First-principles data

Formula & Symmetry & Method & Result \\
\hline
ScAuIn & P-62c & r2SCAN & interband imaginary permittivity ε″ at 0.5 eV 25; interband imaginary permittivity ε″ at 0.75 eV 21; interband imaginary permittivity ε″ at 1 eV 34; interband imaginary permittivity ε″ at 1.25 eV 44; interband imaginary permittivity ε″ at 1.5 eV 37; interband imaginary permittivity ε″ at 2 eV 25 \\
Cu$_3$PtLa$_2$ & Fmmm & r2SCAN & interband imaginary permittivity ε″ at 0.5 eV 43; interband imaginary permittivity ε″ at 0.75 eV 44; interband imaginary permittivity ε″ at 1 eV 41; interband imaginary permittivity ε″ at 1.25 eV 31; interband imaginary permittivity ε″ at 1.5 eV 17; interband imaginary permittivity ε″ at 2 eV 7.2 \\
ZrIrPdCu & Pmmm & r2SCAN & interband imaginary permittivity ε″ at 0.5 eV 12; interband imaginary permittivity ε″ at 0.75 eV 13; interband imaginary permittivity ε″ at 1 eV 18; interband imaginary permittivity ε″ at 1.25 eV 24; interband imaginary permittivity ε″ at 1.5 eV 29; interband imaginary permittivity ε″ at 2 eV 44 \\
Cu$_2$RhFe & I$\bar{4}$m2 & r2SCAN & interband imaginary permittivity ε″ at 3 eV 15; interband imaginary permittivity ε″ at 5 eV 5.7 \\
V5Mo & P-3m1 & r2SCAN & interband imaginary permittivity ε″ at 3 eV 24; interband imaginary permittivity ε″ at 5 eV 10 \\
Al$_{12}$Pd$_6$La & R$\bar{3}$m & r2SCAN & interband imaginary permittivity ε″ at 3 eV 17; interband imaginary permittivity ε″ at 5 eV 6.3 \\
Au$_2$Pt$_4$Pd & Cmmm & r2SCAN & interband imaginary permittivity ε″ at 3 eV 11; interband imaginary permittivity ε″ at 5 eV 4.8 \\
InPd$_4$Y$_2$Si$_3$ & P$\bar{4}$m2 & r2SCAN & interband imaginary permittivity ε″ at 3 eV 7.3; interband imaginary permittivity ε″ at 5 eV 7.4 \\
NpSb & Fm$\bar{3}$m & r2SCAN+rVV10 & interband imaginary permittivity ε″ at 0.5 eV 20; interband imaginary permittivity ε″ at 0.75 eV 13; interband imaginary permittivity ε″ at 1 eV 11; interband imaginary permittivity ε″ at 1.25 eV 13; interband imaginary permittivity ε″ at 1.5 eV 12; interband imaginary permittivity ε″ at 2 eV 11 \\
Sc6AgAu5 & Cmmm & r2SCAN & interband imaginary permittivity ε″ at 0.5 eV 82; interband imaginary permittivity ε″ at 0.75 eV 31; interband imaginary permittivity ε″ at 1 eV 13; interband imaginary permittivity ε″ at 1.25 eV 7.4; interband imaginary permittivity ε″ at 1.5 eV 6.9; interband imaginary permittivity ε″ at 2 eV 5.6 \\
Zn$_3$NiBa & Cmcm & r2SCAN & interband imaginary permittivity ε″ at 3 eV 11; interband imaginary permittivity ε″ at 5 eV 4.5 \\
Zr$_5$GaS$_8$ & C2/m & r2SCAN & interband imaginary permittivity ε″ at 0.5 eV 40; interband imaginary permittivity ε″ at 0.75 eV 26; interband imaginary permittivity ε″ at 1 eV 21; interband imaginary permittivity ε″ at 1.25 eV 14; interband imaginary permittivity ε″ at 1.5 eV 7.4; interband imaginary permittivity ε″ at 2 eV 4.0 \\
HfBiBa$_2$O$_6$ & I4/m & r2SCAN & interband imaginary permittivity ε″ at 3 eV 0.52; interband imaginary permittivity ε″ at 5 eV 1.2 \\
V$_2$BaAs$_2$ & I4/mmm & r2SCAN & interband imaginary permittivity ε″ at 3 eV 9.4; interband imaginary permittivity ε″ at 5 eV 10 \\
Ni$_2$BiTe$_3$ & C2/m & r2SCAN+rVV10 & interband imaginary permittivity ε″ at 3 eV 10; interband imaginary permittivity ε″ at 5 eV 6.8 \\
Nb$_4$BaO$_6$ & P4/mmm & r2SCAN & interband imaginary permittivity ε″ at 3 eV 12; interband imaginary permittivity ε″ at 5 eV 6.3 \\
GaZn$_4$Y$_5$ & P4/mmm & r2SCAN & interband imaginary permittivity ε″ at 0.5 eV 17; interband imaginary permittivity ε″ at 0.75 eV 10; interband imaginary permittivity ε″ at 1 eV 13; interband imaginary permittivity ε″ at 1.25 eV 22; interband imaginary permittivity ε″ at 1.5 eV 25; interband imaginary permittivity ε″ at 2 eV 19 \\
Ir$_3$Cr & P6$_3$/mmc & r2SCAN & interband imaginary permittivity ε″ at 0.5 eV 55; interband imaginary permittivity ε″ at 0.75 eV 39; interband imaginary permittivity ε″ at 1 eV 29; interband imaginary permittivity ε″ at 1.25 eV 27; interband imaginary permittivity ε″ at 1.5 eV 29; interband imaginary permittivity ε″ at 2 eV 43 \\
ZnCuPdSr & R3m & r2SCAN & interband imaginary permittivity ε″ at 0.5 eV 81; interband imaginary permittivity ε″ at 0.75 eV 49; interband imaginary permittivity ε″ at 1 eV 18; interband imaginary permittivity ε″ at 1.25 eV 8.9; interband imaginary permittivity ε″ at 1.5 eV 5.6; interband imaginary permittivity ε″ at 2 eV 4.8 \\
Al$_2$Mo$_3$Ge$_4$ & C2 & r2SCAN & interband imaginary permittivity ε″ at 0.5 eV 26; interband imaginary permittivity ε″ at 0.75 eV 12; interband imaginary permittivity ε″ at 1 eV 7.6; interband imaginary permittivity ε″ at 1.25 eV 11; interband imaginary permittivity ε″ at 1.5 eV 19; interband imaginary permittivity ε″ at 2 eV 19 \\
Zr2CS & R3m & r2SCAN & interband imaginary permittivity ε″ at 0.5 eV 21; interband imaginary permittivity ε″ at 0.75 eV 39; interband imaginary permittivity ε″ at 1 eV 41; interband imaginary permittivity ε″ at 1.25 eV 30; interband imaginary permittivity ε″ at 1.5 eV 20; interband imaginary permittivity ε″ at 2 eV 13 \\
Ag$_2$Eu & Imma & r2SCAN & interband imaginary permittivity ε″ at 0.5 eV 63; interband imaginary permittivity ε″ at 0.75 eV 44; interband imaginary permittivity ε″ at 1 eV 28; interband imaginary permittivity ε″ at 1.25 eV 24; interband imaginary permittivity ε″ at 1.5 eV 21; interband imaginary permittivity ε″ at 2 eV 14 \\
AlIrZr & Amm2 & r2SCAN & interband imaginary permittivity ε″ at 0.5 eV 80; interband imaginary permittivity ε″ at 0.75 eV 64; interband imaginary permittivity ε″ at 1 eV 44; interband imaginary permittivity ε″ at 1.25 eV 34; interband imaginary permittivity ε″ at 1.5 eV 32; interband imaginary permittivity ε″ at 2 eV 22 \\
Zn$_6$Au$_2$Pt & Fmmm & r2SCAN & interband imaginary permittivity ε″ at 3 eV 13; interband imaginary permittivity ε″ at 5 eV 5.6 \\